According to r2SCAN meta-GGA, La2Rh (R-3m, #166) (biaxially strained by -2.4% in the (0001) plane) has a strain normal to the (0001) plane of 4.369 %.

At the r2SCAN + SOC level, TiCo2Pt (P4/mmm, #123) shows a spin magnetisation of 0.42 T.

According to r2SCAN+U+rVV10, RbCoRuCl6 (C2) has an electron mass (along a) of 12 m_e.

According to r2SCAN+rVV10, C4H6AgN3 (I-42d, #122) has a formation energy of 0.0 eV per atom.

According to r2SCAN meta-GGA, LuCu4Al (Cmmm, #65) has a nearest neighbours (Cu–Al) of 2.48 Å and a nearest neighbours (Lu–Cu) of 2.85 Å.

At the r2SCAN meta-GGA level, 121Sb Mössbauer spectroscopy of ScRhPdSb (F-43m, #216) shows an isomer shift against InSb (Sb) of 2.68 mm/s and a quadrupole coupling (Sb) of 0.00 mm/s.

According to r2SCAN meta-GGA, V12Co3Ni (Pmmm, #47) has a field gradient Vzz (Ni) of 0.19 ×10²¹ V/m², a field gradient's asymmetry (Ni) of 0.03, a quadrupole coupling size (Ni) of 0.732 MHz and a highest NQR line (Ni) of 0.366 MHz.

According to r2SCAN meta-GGA, TaRu3 (Pm-3m, #221) has a mean phonon frequency (Ta) of 113 cm-1 and a mean phonon frequency (Ru) of 161 cm-1.

According to bond-order (force field), Cd5Se3Te2 (Imm2) (+1.6% biaxial strain in the (010) plane) has a volume of 30 Å³ per atom.

At the r2SCAN+rVV10 level, SrAg3Se3 (R-3) shows an interband ε2 (3 eV) of 1.1 and an interband ε2 (5 eV) of 5.8.

At the r2SCAN+rVV10 level, the (0001) TaSe surface (R-3m, #166) (terminated by Se over Ta) shows a work function of 5.0 eV.

At the r2SCAN + SOC level, holes in Ba2HfZrS6 (Fm-3m) (remark: The undoped crystal's own electrons and holes change the coefficient by 10 μV/K or more up to 10¹⁹ per cm³ at 900 K, and the second set's often at heavier doping and lower temperature too. Those values, of which some even have their sign reversed, hang on the gap, and on giving electrons and holes the same relaxation time. r2SCAN usually makes a gap too narrow. HSE06 gives these bands a gap of 1.25 eV) shows a Seebeck coefficient at 600 K (doping 1e+18 per cm³) of 710 μV/K, a Seebeck coefficient at 600 K (doping 1e+19 per cm³) of 521 μV/K, a Seebeck coefficient at 600 K (doping 1e+20 per cm³) of 325 μV/K and a Seebeck coefficient at 600 K (doping 1e+21 per cm³) of 140 μV/K.

At the r2SCAN+rVV10 with HSE06 band edges level, Ca-site Mn in SrCa8As6 (R-3, #148) (frac. coords [0.0, 0.34, 0.78], Wyckoff symbol 18f) (remark: further charges may be stable) shows a transition level above valence band (0/-1) of 2.00 eV and a transition level below conduction band (0/-1) of 0.04 eV.

At the r2SCAN meta-GGA level, a neutral interstitial F atom in Ba2ZrTiO6 (Fm-3m, #225) (30 atoms/cell) shows a net spin moment of the cell of 1 μB and a largest spin moment on one atom of 0.564 μB.

At the r2SCAN meta-GGA level, Zn4BeS5 (I-4m2) shows a shear modulus of 40.1 GPa, a Young's modulus of 103 GPa, a Poisson ratio of 0.29, a density of 3.87 g/cm³, a hydrostatic bulk modulus of 82.0 GPa and a universal anisotropy index of 0.68.

According to HSE06 + SOC, electrons in thenardite (Na2SO4) (Fddd) has a Seebeck coefficient at 300 K (doping 1e+18 per cm³) of -410 μV/K, a Seebeck coefficient at 300 K (doping 1e+19 per cm³) of -219 μV/K and a Seebeck coefficient at 300 K (doping 1e+20 per cm³) of -72 μV/K.

At the r2SCAN meta-GGA level, YIr2Ga2 (P4/nmm, #129) shows a permittivity at 633 nm (ε1) of -0.32 and a permittivity at 633 nm (ε2) of 24.

At the r2SCAN with HSE06 band edges level, AlGaSb2 (001) contacted by HfIr3 (remark: this method failed its lab check) shows an electron barrier of 0.53 eV and a hole barrier of 0.31 eV.

According to r2SCAN meta-GGA, ThTcAl (Pnma, #62) has a field gradient Vzz (Th) of 71.2 ×10²¹ V/m², a field gradient's asymmetry (Th) of 0.08, a quadrupole coupling size (Th) of 5351 MHz, a highest NQR line (Th) of 1603 MHz, a field gradient Vzz (Tc) of -7.43 ×10²¹ V/m² and a field gradient's asymmetry (Tc) of 0.32.

According to BEEF-vdW, Zr2VC2N (I4/mmm, #139) has a formation energy of -0.8 eV per atom.

At the r2SCAN meta-GGA level, Mg2Pd3Si (Cmmm, #65) shows a volume of 15 Å³ per atom.

At the r2SCAN meta-GGA level, BaCu3Ga2 (Cmcm, #63) shows a states at the Fermi level per eV per atom of its element (Ba 5d) of 0.79, a states at the Fermi level per eV per atom of its element (Cu 3d) of 0.11, a states at the Fermi level per eV per atom of its element (Ga 4s) of 0.051 and a states at the Fermi level per eV per atom of its element (Ga 4p) of 0.49.

According to DFT (PBEsol), GaNbO4 (C2/m) (+1.5% biaxial strain in the (001) plane) has a lowest optical phonon at the zone centre (negative if imaginary) of 95.08 cm⁻¹, a mean electronic relative permittivity of 4.614 and a long-wavelength refractive index (mean over directions) of 2.148.

At the r2SCAN with HSE06 band edges level, In-site Sn in cubic spinel ZnIn2S4 (at the defect's most favorable μ limit) (remark: further charges may be stable) shows a formation energy with Fermi level in mid gap of -0.17 eV.

At the r2SCAN meta-GGA level, Ca3Ag2Zn (Cmmm) shows a mean Bader basin volume (Ca) of 15.2 Å³, a mean Bader basin volume (Ag) of 35.0 Å³ and a mean Bader basin volume (Zn) of 33.1 Å³.

According to r2SCAN meta-GGA, KPaO2S (P4mm, #99) has a theoretical band gap of 2.5 eV.

According to r2SCAN meta-GGA, MgCuAu4 (C2/m, #12) has a nearest neighbours (Cu–Au) of 2.71 Å and a nearest neighbours (Mg–Au) of 2.77 Å.

According to PET-MAD-S 1.6 (machine-learned potential), Cs2Na2TiTe4 (C222, #21) has a volume of 43 Å³ per atom.

According to HSE06+BSE, BaGeAs2O8 (C2/m, #12) has a binding energy of the lowest direct exciton of 0.729 eV, an energy of the lowest bright exciton of 4.491 eV and a refractive index at 589 nm with excitons of 1.846.

According to GW (G0W0 from r2SCAN), MgGa4As4Se (R3m, #160) has a theoretical band gap of 1.3 eV.

At the r2SCAN+rVV10 level, ordered Cs0.75K0.25Se (Immm, #71) shows a density of 3.76 g/cm³, an energy above competing phases of 76 meV/atom and a cohesive energy of 2.84 eV/atom.

According to r2SCAN meta-GGA, YRu4Sn6 (I-42m, #121) has an electron phonon coupling lambda of 0.47, a three lowest branches share of lambda of 17 %, a superconducting temperature of 0.72 K, a superconducting temperature anisotropic of 0.75 K, a superconducting temperature by McMillan's formula of 0.83 K and a superconducting temperature by Allen and Dynes formula of 0.84 K.